{"compound": "hexagonal Mg6AgAu", "space_group": "P-6m2", "method": "r2SCAN", "electric field gradient Vzz at Ag [×10²¹ V/m²]": -1.17, "Ag quadrupolar asymmetry parameter ηQ": 0.00}
{"compound": "trigonal FeScIrO6", "space_group": "P-31c", "method": "r2SCAN+U", "electric field gradient Vzz at O [×10²¹ V/m²]": 8.51, "O quadrupolar asymmetry parameter ηQ": 0.41, "magnitude of e²qQ/h at the O site [MHz]": 5.27, "highest O NQR frequency [MHz]": 1.53}
{"compound": "KMnF3", "space_group": "I4/mcm", "method": "r2SCAN+U", "electric field gradient Vzz at K [×10²¹ V/m²]": -0.81, "K quadrupolar asymmetry parameter ηQ": 0.00, "magnitude of e²qQ/h at the K site [MHz]": 1.18, "highest K NQR frequency [MHz]": 0.592, "electric field gradient Vzz at Mn [×10²¹ V/m²]": 0.25, "Mn quadrupolar asymmetry parameter ηQ": 0.00}
{"compound": "FeO(O2)(SO4)", "space_group": "P-1", "method": "r2SCAN+rVV10", "electric field gradient Vzz at S [×10²¹ V/m²]": -5.13, "S quadrupolar asymmetry parameter ηQ": 0.24, "magnitude of e²qQ/h at the S site [MHz]": 8.61, "highest S NQR frequency [MHz]": 4.35}
{"compound": "tetragonal Sc5MgCo4", "space_group": "P4/mmm", "method": "r2SCAN", "electric field gradient Vzz at Mg [×10²¹ V/m²]": -0.79, "Mg quadrupolar asymmetry parameter ηQ": 0.00, "magnitude of e²qQ/h at the Mg site [MHz]": 3.81, "highest Mg NQR frequency [MHz]": 1.14}
{"compound": "monoclinic MgPd4Cu", "space_group": "C2/m", "method": "r2SCAN", "electric field gradient Vzz at Mg [×10²¹ V/m²]": -0.20, "Mg quadrupolar asymmetry parameter ηQ": 0.07, "magnitude of e²qQ/h at the Mg site [MHz]": 0.962, "highest Mg NQR frequency [MHz]": 0.288, "electric field gradient Vzz at Cu [×10²¹ V/m²]": 0.99, "Cu quadrupolar asymmetry parameter ηQ": 0.31}
{"compound": "orthorhombic Cs2PdWSe4", "space_group": "Fddd", "method": "r2SCAN+rVV10", "electric field gradient Vzz at Se [×10²¹ V/m²]": -9.08, "Se quadrupolar asymmetry parameter ηQ": 0.67}
{"compound": "TaFeB2", "space_group": "Pnma", "method": "r2SCAN", "electric field gradient Vzz at Ta [×10²¹ V/m²]": 12.2, "Ta quadrupolar asymmetry parameter ηQ": 0.75, "magnitude of e²qQ/h at the Ta site [MHz]": 932, "highest Ta NQR frequency [MHz]": 188, "electric field gradient Vzz at Fe [×10²¹ V/m²]": 2.97, "Fe quadrupolar asymmetry parameter ηQ": 0.67}
{"compound": "hexagonal magnesium telluride", "space_group": "P63/mmc", "method": "r2SCAN+rVV10", "electric field gradient Vzz at Mg [×10²¹ V/m²]": -0.065, "Mg quadrupolar asymmetry parameter ηQ": 0.00, "magnitude of e²qQ/h at the Mg site [MHz]": 0.314, "highest Mg NQR frequency [MHz]": 0.094}
{"compound": "Hf2ZrC2", "space_group": "R-3m", "method": "r2SCAN", "electric field gradient Vzz at Hf [×10²¹ V/m²]": 4.87, "Hf quadrupolar asymmetry parameter ηQ": 0.00, "magnitude of e²qQ/h at the Hf site [MHz]": 397, "highest Hf NQR frequency [MHz]": 85.1, "electric field gradient Vzz at Zr [×10²¹ V/m²]": -0.36, "Zr quadrupolar asymmetry parameter ηQ": 0.00}
{"compound": "orthorhombic V6CrPt", "space_group": "Amm2", "method": "r2SCAN", "electric field gradient Vzz at Cr [×10²¹ V/m²]": -1.13, "magnitude of e²qQ/h at the Cr site [MHz]": 4.11, "highest Cr NQR frequency [MHz]": 2.05}
{"compound": "orthorhombic Y3AuC", "space_group": "Pnma", "method": "r2SCAN", "electric field gradient Vzz at C [×10²¹ V/m²]": 0.26, "C quadrupolar asymmetry parameter ηQ": 0.76}
{"compound": "PrPdGa", "space_group": "Pnma", "method": "r2SCAN", "electric field gradient Vzz at Pd [×10²¹ V/m²]": 11.9, "Pd quadrupolar asymmetry parameter ηQ": 0.14, "magnitude of e²qQ/h at the Pd site [MHz]": 190, "highest Pd NQR frequency [MHz]": 56.8, "electric field gradient Vzz at Ga [×10²¹ V/m²]": 4.82, "Ga quadrupolar asymmetry parameter ηQ": 0.42}
{"compound": "triclinic C16H11CdIN2O", "space_group": "P-1", "method": "r2SCAN+rVV10", "electric field gradient Vzz at Cd [×10²¹ V/m²]": -3.95, "Cd quadrupolar asymmetry parameter ηQ": 0.82, "electric field gradient Vzz at O [×10²¹ V/m²]": 13.0, "O quadrupolar asymmetry parameter ηQ": 0.40, "magnitude of e²qQ/h at the O site [MHz]": 8.07, "highest O NQR frequency [MHz]": 2.35}
{"compound": "tetragonal Mg2RhPd", "space_group": "P4/mmm", "method": "r2SCAN", "electric field gradient Vzz at Pd [×10²¹ V/m²]": 3.38, "Pd quadrupolar asymmetry parameter ηQ": 0.00, "magnitude of e²qQ/h at the Pd site [MHz]": 53.9, "highest Pd NQR frequency [MHz]": 16.2}
{"compound": "LaAgSi", "space_group": "P63/mmc", "method": "r2SCAN", "electric field gradient Vzz at La [×10²¹ V/m²]": -1.53, "La quadrupolar asymmetry parameter ηQ": 0.00, "magnitude of e²qQ/h at the La site [MHz]": 7.62, "highest La NQR frequency [MHz]": 1.63, "electric field gradient Vzz at Ag [×10²¹ V/m²]": 20.2, "Ag quadrupolar asymmetry parameter ηQ": 0.00}
{"compound": "trigonal Y3AgGa2", "space_group": "P-3m1", "method": "r2SCAN", "electric field gradient Vzz at Ag [×10²¹ V/m²]": 0.09, "Ag quadrupolar asymmetry parameter ηQ": 0.00}
{"compound": "monoclinic CaPd2Sn2", "space_group": "C2/m", "method": "r2SCAN", "electric field gradient Vzz at Ca [×10²¹ V/m²]": -3.06, "Ca quadrupolar asymmetry parameter ηQ": 0.27, "magnitude of e²qQ/h at the Ca site [MHz]": 3.02, "highest Ca NQR frequency [MHz]": 0.642, "electric field gradient Vzz at Pd [×10²¹ V/m²]": 5.74, "Pd quadrupolar asymmetry parameter ηQ": 0.73}
{"compound": "hexagonal ScAu2Zn3", "space_group": "P6/mmm", "method": "r2SCAN", "electric field gradient Vzz at Sc [×10²¹ V/m²]": 4.05, "Sc quadrupolar asymmetry parameter ηQ": 0.00, "magnitude of e²qQ/h at the Sc site [MHz]": 21.5, "highest Sc NQR frequency [MHz]": 4.62, "electric field gradient Vzz at Zn [×10²¹ V/m²]": 5.06, "Zn quadrupolar asymmetry parameter ηQ": 0.55}
{"compound": "monoclinic C10H12Cl2N2Si", "space_group": "C2/c", "method": "r2SCAN+rVV10", "electric field gradient Vzz at N [×10²¹ V/m²]": -4.77, "N quadrupolar asymmetry parameter ηQ": 0.01, "magnitude of e²qQ/h at the N site [MHz]": 2.36, "highest N NQR frequency [MHz]": 1.77, "electric field gradient Vzz at Si [×10²¹ V/m²]": -12.0, "Si quadrupolar asymmetry parameter ηQ": 0.22}
{"compound": "YbMgF4", "space_group": "C2/c", "method": "r2SCAN", "electric field gradient Vzz at Mg [×10²¹ V/m²]": -0.94, "Mg quadrupolar asymmetry parameter ηQ": 0.82, "magnitude of e²qQ/h at the Mg site [MHz]": 4.50, "highest Mg NQR frequency [MHz]": 1.23}
{"compound": "orthorhombic TiRu7O16", "space_group": "Immm", "method": "r2SCAN", "electric field gradient Vzz at Ti [×10²¹ V/m²]": 2.76, "Ti quadrupolar asymmetry parameter ηQ": 0.64, "magnitude of e²qQ/h at the Ti site [MHz]": 16.5, "highest Ti NQR frequency [MHz]": 3.38}
{"compound": "orthorhombic Ta6NbW5", "space_group": "Immm", "method": "r2SCAN", "electric field gradient Vzz at Nb [×10²¹ V/m²]": 1.33, "Nb quadrupolar asymmetry parameter ηQ": 0.78, "magnitude of e²qQ/h at the Nb site [MHz]": 10.3, "highest Nb NQR frequency [MHz]": 1.63}
{"compound": "C5H9N2O8Yb", "space_group": "C2221", "method": "r2SCAN+rVV10", "electric field gradient Vzz at N [×10²¹ V/m²]": -5.02, "N quadrupolar asymmetry parameter ηQ": 0.48, "magnitude of e²qQ/h at the N site [MHz]": 2.48, "highest N NQR frequency [MHz]": 2.16}
{"compound": "monoclinic CmCrPo2O", "space_group": "C2/m", "method": "r2SCAN", "electric field gradient Vzz at O [×10²¹ V/m²]": 2.69, "O quadrupolar asymmetry parameter ηQ": 0.44, "magnitude of e²qQ/h at the O site [MHz]": 1.67, "highest O NQR frequency [MHz]": 0.483}
{"compound": "triclinic K2NaV5O14·5H2O", "space_group": "P-1", "method": "r2SCAN", "electric field gradient Vzz at Na [×10²¹ V/m²]": -0.77, "Na quadrupolar asymmetry parameter ηQ": 0.17, "magnitude of e²qQ/h at the Na site [MHz]": 1.94, "highest Na NQR frequency [MHz]": 0.976}
{"compound": "tetragonal TlBa2CuHgO5", "space_group": "I4mm", "method": "r2SCAN+U", "electric field gradient Vzz at Tl [×10²¹ V/m²]": -50.6, "Tl quadrupolar asymmetry parameter ηQ": 0.00, "electric field gradient Vzz at Cu [×10²¹ V/m²]": -12.0, "Cu quadrupolar asymmetry parameter ηQ": 0.00, "magnitude of e²qQ/h at the Cu site [MHz]": 63.8, "highest Cu NQR frequency [MHz]": 31.9}
{"compound": "orthorhombic SrRhCu2", "space_group": "Pmmn", "method": "r2SCAN", "electric field gradient Vzz at Cu [×10²¹ V/m²]": 4.44, "Cu quadrupolar asymmetry parameter ηQ": 0.16, "magnitude of e²qQ/h at the Cu site [MHz]": 23.6, "highest Cu NQR frequency [MHz]": 11.9}
{"compound": "trigonal PdPtBr6", "space_group": "P-31m", "method": "r2SCAN+rVV10", "electric field gradient Vzz at Br [×10²¹ V/m²]": 48.1, "Br quadrupolar asymmetry parameter ηQ": 0.86, "magnitude of e²qQ/h at the Br site [MHz]": 359, "highest Br NQR frequency [MHz]": 201}
{"compound": "triclinic Sr2CoPdO6", "space_group": "P-1", "method": "r2SCAN+U", "electric field gradient Vzz at Sr [×10²¹ V/m²]": -2.94, "Sr quadrupolar asymmetry parameter ηQ": 0.43, "magnitude of e²qQ/h at the Sr site [MHz]": 21.7, "highest Sr NQR frequency [MHz]": 3.56, "electric field gradient Vzz at Co [×10²¹ V/m²]": 14.1, "Co quadrupolar asymmetry parameter ηQ": 0.13}
{"compound": "CsGdZnPo3", "space_group": "Cmcm", "method": "r2SCAN+rVV10", "electric field gradient Vzz at Cs [×10²¹ V/m²]": 2.64, "Cs quadrupolar asymmetry parameter ηQ": 0.49, "magnitude of e²qQ/h at the Cs site [MHz]": 0.219, "highest Cs NQR frequency [MHz]": 0.046, "electric field gradient Vzz at Gd [×10²¹ V/m²]": 4.76, "Gd quadrupolar asymmetry parameter ηQ": 0.36}
{"compound": "Pd3Au2Bi", "space_group": "P-3m1", "method": "r2SCAN", "electric field gradient Vzz at Bi [×10²¹ V/m²]": 2.46, "Bi quadrupolar asymmetry parameter ηQ": 0.00, "magnitude of e²qQ/h at the Bi site [MHz]": 25.1, "highest Bi NQR frequency [MHz]": 4.19}